| Compound | Space group | Functional | Result |
|---|---|---|---|
| MnCoRuAl | F-43m, #216 | r²SCAN | energy above hull 47 meV/atom; cohesive energy 4.87 eV/atom; states at Fermi level 0.40 per eV per atom; unenhanced Sommerfeld coefficient 3.80 mJ/(mol K²); density 7.97 g/cm³ |
| hollandite-type KRu4O8 | - | r²SCAN | energy above hull 0.0 meV/atom; cohesive energy 5.01 eV/atom; states at Fermi level 0.30 per eV per atom; unenhanced Sommerfeld coefficient 9.4 mJ/(mol K²); density 6.17 g/cm³ |
| La2Rh2Pd | Immm | r²SCAN | energy above hull 39 meV/atom; cohesive energy 5.33 eV/atom; states at Fermi level 0.34 per eV per atom; unenhanced Sommerfeld coefficient 4.05 mJ/(mol K²); density 9.07 g/cm³ |
| Ti5Al2Sn | I4/mmm, #139 | r²SCAN | energy above hull 12 meV/atom; cohesive energy 4.61 eV/atom; states at Fermi level 0.71 per eV per atom; unenhanced Sommerfeld coefficient 13.28 mJ/(mol K²); density 5.03 g/cm³; formation energy with spin-orbit coupling -0.382 eV/atom |
| Y2NiRuZn | Imm2, #44 | r²SCAN | energy above hull 0.0 meV/atom; cohesive energy 4.55 eV/atom; states at Fermi level 0.65 per eV per atom; unenhanced Sommerfeld coefficient 7.60 mJ/(mol K²); density 7.01 g/cm³ |
| YPdPtIn | P-3m1, #164 | r²SCAN | energy above hull 7 meV/atom; cohesive energy 5.06 eV/atom; states at Fermi level 0.55 per eV per atom; unenhanced Sommerfeld coefficient 5.24 mJ/(mol K²); density 10.37 g/cm³; formation energy with spin-orbit coupling -0.969 eV/atom |
| Hf2AuSb3 | P-4m2 | r²SCAN | energy above hull 29 meV/atom; cohesive energy 4.44 eV/atom; states at Fermi level 0.47 per eV per atom; unenhanced Sommerfeld coefficient 6.66 mJ/(mol K²); density 11.22 g/cm³; formation energy with spin-orbit coupling -0.474 eV/atom |
| LaAu3Zn | Pnma, #62 | r²SCAN | energy above hull 55 meV/atom; cohesive energy 3.77 eV/atom; states at Fermi level 0.44 per eV per atom; unenhanced Sommerfeld coefficient 5.20 mJ/(mol K²); density 12.62 g/cm³; formation energy with spin-orbit coupling -0.640 eV/atom |
| La2Ni5Cu12 | R-3m, #166 | r²SCAN | energy above hull 27 meV/atom; cohesive energy 4.21 eV/atom; states at Fermi level 0.44 per eV per atom; unenhanced Sommerfeld coefficient 19.8 mJ/(mol K²); density 8.59 g/cm³ |
| Rh4Pd2Sn2B | I4/mmm, #139 | r²SCAN | energy above hull 37 meV/atom; cohesive energy 5.16 eV/atom; states at Fermi level 0.73 per eV per atom; unenhanced Sommerfeld coefficient 15.39 mJ/(mol K²); density 11.03 g/cm³; formation energy with spin-orbit coupling -0.418 eV/atom |
| LaRu4Ge6 | I-42m, #121 | r²SCAN | energy above hull 57 meV/atom; cohesive energy 5.20 eV/atom; states at Fermi level 0.47 per eV per atom; unenhanced Sommerfeld coefficient 12.2 mJ/(mol K²); density 8.32 g/cm³ |
| ordered Sr0.5Ca0.5Sn2 | F-43m, #216 | r²SCAN | energy above hull 175 meV/atom; cohesive energy 3.22 eV/atom; states at Fermi level 0.26 per eV per atom; unenhanced Sommerfeld coefficient 1.86 mJ/(mol K²); density 5.65 g/cm³; formation energy with spin-orbit coupling -0.399 eV/atom |
| MgAg4P2 | R-3m | r²SCAN | energy above hull 215 meV/atom; cohesive energy 2.87 eV/atom; states at Fermi level 0.03 per eV per atom; unenhanced Sommerfeld coefficient 0.56 mJ/(mol K²); density 6.99 g/cm³ |
| Sc5Hf5Ge6 | Amm2, #38 | r²SCAN | energy above hull 23 meV/atom; cohesive energy 5.51 eV/atom; states at Fermi level 0.39 per eV per atom; unenhanced Sommerfeld coefficient 14.7 mJ/(mol K²); density 8.40 g/cm³; formation energy with spin-orbit coupling -0.808 eV/atom |
| IrAsTe4 | P2/m, #10 | r2SCAN+rVV10 | energy above hull 99 meV/atom; cohesive energy 3.60 eV/atom; states at Fermi level 0.44 per eV per atom; unenhanced Sommerfeld coefficient 6.24 mJ/(mol K²); density 8.36 g/cm³; formation energy with spin-orbit coupling -0.152 eV/atom |
| V6O11 | P-1, #2 | r²SCAN | energy above hull 0.0 meV/atom; cohesive energy 6.15 eV/atom; states at Fermi level 0.27 per eV per atom; unenhanced Sommerfeld coefficient 10.7 mJ/(mol K²); density 4.72 g/cm³ |
| CrNb4C2S4 | P2/m, #10 | r²SCAN | energy above hull 15 meV/atom; cohesive energy 6.14 eV/atom; states at Fermi level 0.37 per eV per atom; unenhanced Sommerfeld coefficient 9.6 mJ/(mol K²); density 5.78 g/cm³ |
| V3Fe | Pm-3n | r²SCAN | energy above hull 13 meV/atom; cohesive energy 4.74 eV/atom; states at Fermi level 0.89 per eV per atom; unenhanced Sommerfeld coefficient 8.40 mJ/(mol K²); density 6.94 g/cm³ |
| HfRhCuZn | I-4m2, #119 | r²SCAN | energy above hull 102 meV/atom; cohesive energy 4.76 eV/atom; states at Fermi level 0.25 per eV per atom; unenhanced Sommerfeld coefficient 2.36 mJ/(mol K²); density 11.49 g/cm³; formation energy with spin-orbit coupling -0.467 eV/atom |
| MgAgIn2 | R-3m, #166 | r²SCAN | energy above hull 67 meV/atom; cohesive energy 2.40 eV/atom; states at Fermi level 0.35 per eV per atom; unenhanced Sommerfeld coefficient 3.28 mJ/(mol K²); density 6.84 g/cm³ |
| Pd5Si3 | C2/c, #15 | r²SCAN | energy above hull 105 meV/atom; cohesive energy 4.85 eV/atom; states at Fermi level 0.26 per eV per atom; unenhanced Sommerfeld coefficient 4.96 mJ/(mol K²); density 8.86 g/cm³ |
| Y2Ga2Al3 | C2/m | r²SCAN | energy above hull 60 meV/atom; cohesive energy 4.07 eV/atom; states at Fermi level 0.40 per eV per atom; unenhanced Sommerfeld coefficient 6.58 mJ/(mol K²); density 4.73 g/cm³ |
| Sc4Zr2Ga3N3 | C2/c, #15 | r²SCAN | energy above hull 120 meV/atom; cohesive energy 5.52 eV/atom; states at Fermi level 0.37 per eV per atom; unenhanced Sommerfeld coefficient 10.6 mJ/(mol K²); density 5.35 g/cm³ |
| Mg2NiGe2 | C2/m | r²SCAN | energy above hull 37 meV/atom; cohesive energy 3.45 eV/atom; states at Fermi level 0.31 per eV per atom; unenhanced Sommerfeld coefficient 3.60 mJ/(mol K²); density 5.00 g/cm³ |
| Y5Ir2Sn | I4/mcm, #140 | r²SCAN | energy above hull 27 meV/atom; cohesive energy 5.58 eV/atom; states at Fermi level 0.91 per eV per atom; unenhanced Sommerfeld coefficient 17.20 mJ/(mol K²); density 7.70 g/cm³; formation energy with spin-orbit coupling -0.813 eV/atom |
| RbRhUS3 | Cmcm, #63 | r²SCAN | energy above hull 18 meV/atom; cohesive energy 4.82 eV/atom; states at Fermi level 0.33 per eV per atom; unenhanced Sommerfeld coefficient 4.68 mJ/(mol K²); density 6.00 g/cm³; formation energy with spin-orbit coupling -1.411 eV/atom |
| Mg12IrIn6 | R-3, #148 | r²SCAN | energy above hull 71 meV/atom; cohesive energy 2.33 eV/atom; states at Fermi level 0.31 per eV per atom; unenhanced Sommerfeld coefficient 14.1 mJ/(mol K²); density 4.70 g/cm³; formation energy with spin-orbit coupling -0.111 eV/atom |
| ScMgZrIr | F-43m, #216 | r²SCAN | energy above hull 95 meV/atom; cohesive energy 5.17 eV/atom; states at Fermi level 0.18 per eV per atom; unenhanced Sommerfeld coefficient 1.68 mJ/(mol K²); density 7.79 g/cm³; formation energy with spin-orbit coupling -0.537 eV/atom |
| Sc3Mn3Al7Si5 | P63/mmc, #194 | r²SCAN | energy above hull 9 meV/atom; cohesive energy 4.37 eV/atom; states at Fermi level 0.14 per eV per atom; unenhanced Sommerfeld coefficient 5.9 mJ/(mol K²); density 3.95 g/cm³ |
| Au5Zn2Al3 | P-1, #2 | r²SCAN | energy above hull 65 meV/atom; cohesive energy 3.36 eV/atom; states at Fermi level 0.27 per eV per atom; unenhanced Sommerfeld coefficient 6.5 mJ/(mol K²); density 11.73 g/cm³; formation energy with spin-orbit coupling -0.294 eV/atom |
| NbMnIr2 | P4/mmm, #123 | r²SCAN | energy above hull 15 meV/atom; cohesive energy 6.51 eV/atom; states at Fermi level 0.69 per eV per atom; unenhanced Sommerfeld coefficient 6.48 mJ/(mol K²); density 14.93 g/cm³; formation energy with spin-orbit coupling -0.527 eV/atom |
| SnBi2As3 | I4/mmm | r2SCAN+rVV10 | energy above hull 52 meV/atom; cohesive energy 2.97 eV/atom; states at Fermi level 0.39 per eV per atom; unenhanced Sommerfeld coefficient 5.46 mJ/(mol K²); density 8.24 g/cm³; formation energy with spin-orbit coupling 0.031 eV/atom |